Computed values

monoclinic GaInMo2O6 (Pm) / DFT (PBEsol) (remark: doubtful) / spin polarization P close to the Fermi level 42.12 %
monoclinic V3CuO8 (C2/m), +1% biaxial strain in the (010) plane / DFT (r2SCAN) / spin polarization P close to the Fermi level 16.65 % / max. atomic spin moment ms 0.783 μ_B / avg. in-plane stress (+ = tension) 0.833 GPa
monoclinic AlMnTe4 (P2/m), atomically thin sheet, 2 layers / optB88-vdW / spin polarization P close to the Fermi level 10.88 % / max. atomic spin moment ms 3.066 μ_B
Fe2CoAl (F-43m) / DFT (PBEsol) (remark: doubtful: the average over energy may be far from the value at the Fermi level itself, and can even change the other way) / spin polarization P close to the Fermi level -8.43 %
hexagonal Au3AgNi8 (P-6m2) / DFT (PBEsol) (remark: doubtful: two programs disagree under PBEsol) / spin polarization P close to the Fermi level -45.60 %
MnFe3Pd3Ni (Pmm2), +2.4% biaxial strain in the (001) plane / mBEEF / spin polarization P close to the Fermi level -57.90 % / max. atomic spin moment ms 3.985 μ_B
Fe3SnC (Pm-3m), In substituting for Sn, 1 in 8 / HISS / spin polarization P close to the Fermi level -22.64 % / max. atomic spin moment ms 2.079 μ_B
triclinic V2Mo2S5Se3 (P1), In incorporated on the Mo sublattice (next to 3 S and 3 Se), 1 in 4 / HSE06+D3(BJ) / spin polarization P close to the Fermi level -33.12 % / max. atomic spin moment ms 1.262 μ_B
cubic Ti2Nb (Fd-3m) / DFT (PBEsol) / spin polarization P close to the Fermi level 1.18 % / C11 122.4 GPa / C12 92.21 GPa / C44 -5.16 GPa / max. atomic spin moment ms 0.415 μ_B / directionally averaged bare plasma frequency 3.639 eV
monoclinic Ag2Au6Mn (C2/m), -2.4% biaxial strain in the (100) plane / DFT (r2SCAN) (remark: doubtful) / spin polarization P close to the Fermi level 3.90 % / energy relative to the unstrained structure 9.296 meV/atom